DFT results

AuSrBaGe in R3m by PBEsol => phonon-limited resistivity at 300 K 130 μΩ cm
NiSrSi in P4/nmm by PBEsol => phonon-limited resistivity at 300 K 23 μΩ cm